At the PET-MAD-S 1.6 (machine-learned potential) level, Mg2La2Pd [I4/mmm] (+3% biaxial strain in the (001) plane) shows a strain energy Es of 6.520 meV atom⁻¹ and a mean in-plane normal stress in the tension-positive convention of 1.303 GPa. At the MACE-MPA-0 (machine-learned potential) level, rhombohedral Pt2Au3 [R-3m] (-1% biaxial strain parallel to (0001)) shows a strain energy Es of 2.754 meV atom⁻¹ and a mean in-plane normal stress in the tension-positive convention of -2.706 GPa. According to PBEsol, orthorhombic YScN2 [Pmmn] (+1.5% biaxial strain parallel to (001)) has a strain energy Es of 6.978 meV atom⁻¹ and a mean in-plane normal stress in the tension-positive convention of 5.991 GPa. At the r2SCAN level, tetragonal ordered Cd0.8Zn0.2Se0.2Te0.8 [I-4m2] (-0.75% biaxial strain parallel to (001)) shows a strain energy Es of 0.513 meV atom⁻¹ and a mean in-plane normal stress in the tension-positive convention of -0.341 GPa. At the HSE12 level, ZnSiAs2 [R3m] (-1% biaxial strain in the (11-20) plane) shows a strain energy Es of 1.822 meV atom⁻¹ and a mean in-plane normal stress in the tension-positive convention of -1.378 GPa. At the PET-OMat-S (machine-learned potential) level, tetragonal ScGaAlN3 [I4mm] (+1.6% strain applied along the [001] axis) shows a strain energy Es of 1.757 meV atom⁻¹ and a σ (uniaxial, tension positive) of 3.374 GPa. According to CHGNet 0.3.0 (machine-learned potential), monoclinic Ag6AsPS8 [Pm] (-2.4% strain applied along the [100] axis) has a strain energy Es of 0.279 meV atom⁻¹ and a σ (uniaxial, tension positive) of -0.306 GPa. According to r2SCAN, trigonal Mg2SiO4 [P-3m1] (+1% biaxial strain parallel to (0001)) has a strain energy Es of 1.554 meV atom⁻¹ and a mean in-plane normal stress in the tension-positive convention of 2.345 GPa. According to PET-MAD-S 1.6 (machine-learned potential), monoclinic ordered Si1.5Ge0.5C3 [Cm] (ε_biax = +1.5% in the (100) plane, all other strains zero) has a strain energy Es of 7.667 meV atom⁻¹ and a mean in-plane normal stress in the tension-positive convention of 7.800 GPa. According to PET-OMat-S (machine-learned potential), wurtzite GaP [P63mc] (+0.75% biaxial strain in the (10-10) plane) has a strain energy Es of 1.230 meV atom⁻¹ and a mean in-plane normal stress in the tension-positive convention of 1.244 GPa. According to PET-OMat-S (machine-learned potential), tetragonal La2PdPtGe2N2 [P-4m2] (-0.8% strain applied along the [110] axis) has a strain energy Es of 0.412 meV atom⁻¹ and a σ (uniaxial, tension positive) of -0.987 GPa. At the MACE-MPA-0 (machine-learned potential) level, trigonal Ir7RhNi2 [P3m1] (+3% strain applied along the [0001] axis) shows a strain energy Es of 12.56 meV atom⁻¹ and a σ (uniaxial, tension positive) of 9.699 GPa. At the LDA level, triclinic Sc3CuO6 [P-1] (+1.5% biaxial strain parallel to (010)) shows a strain energy Es of 5.196 meV atom⁻¹ and a mean in-plane normal stress in the tension-positive convention of 5.206 GPa. At the MACE-MPA-0 (machine-learned potential) level, Hf2ZrO [Cc] (-0.5% biaxial strain in the (001) plane) shows a strain energy Es of 0.751 meV atom⁻¹ and a mean in-plane normal stress in the tension-positive convention of -1.372 GPa. At the PBEsol level, hexagonal SiO2 [P6322] (-0.8% strain applied along the [0001] axis) shows a strain energy Es of 0.708 meV atom⁻¹ and a σ (uniaxial, tension positive) of -1.709 GPa. According to PET-OMAD-S (machine-learned potential), bcc Ta (ε_biax = -1.5% in the (111) plane, all other strains zero) has a strain energy Es of 9.485 meV atom⁻¹ and a mean in-plane normal stress in the tension-positive convention of -5.933 GPa. According to r2SCAN, zinc-blende MgSe [F-43m] (+3% biaxial strain in the (110) plane) has a strain energy Es of 12.50 meV atom⁻¹ and a mean in-plane normal stress in the tension-positive convention of 2.556 GPa. According to PBEsol, rhombohedral Na4ZnAs2 [R-3m] (-1.6% biaxial strain parallel to (0001)) has a strain energy Es of 2.334 meV atom⁻¹ and a mean in-plane normal stress in the tension-positive convention of -0.908 GPa. At the PET-OMat-S (machine-learned potential) level, orthorhombic ordered EuMg0.5Zn0.5Al3 [C222] (-1.5% biaxial strain parallel to (100)) shows a strain energy Es of 3.829 meV atom⁻¹ and a mean in-plane normal stress in the tension-positive convention of -1.913 GPa. According to MACE-MPA-0 (machine-learned potential), tetragonal Mn2B [I4/mcm] (ε_biax = +2% in the (100) plane, all other strains zero) has a strain energy Es of 11.54 meV atom⁻¹ and a mean in-plane normal stress in the tension-positive convention of 9.984 GPa. According to SevenNet-0 (machine-learned potential), wurtzite InSb [P63mc] (applied [0001]–[1-100] shear of +4.5%) has a strain energy Es of 2.599 meV atom⁻¹ and a shear stress τ of 0.500 GPa. According to rev-vdW-DF2, monoclinic ordered Sr0.5Ca0.5I2 [P2/m] (+2% biaxial strain parallel to (100)) has a strain energy Es of 3.090 meV atom⁻¹ and a mean in-plane normal stress in the tension-positive convention of 0.562 GPa. According to MACE-MPA-0+D3(BJ) (machine-learned potential), rhombohedral In6AlP5Sb2 [R3m] (+2.4% biaxial strain parallel to (0001)) has a strain energy Es of 10.57 meV atom⁻¹ and a mean in-plane normal stress in the tension-positive convention of 2.544 GPa. According to PBEsol, MgGeO3 ilmenite (-0.5% strain applied along the [0001] axis) has a strain energy Es of 0.251 meV atom⁻¹ and a σ (uniaxial, tension positive) of -1.320 GPa.